Simulation summary

Hf4FeCuP2 (hafnium iron copper phosphide) [Pm, no. 6] | r2SCAN | log moment slope with log volume 2.51 | hydrostatic bulk modulus 158 GPa
intermetallic K3Tl3Bi2 [Cmcm, no. 63], (021) facet | r2SCAN | work function 2.93 eV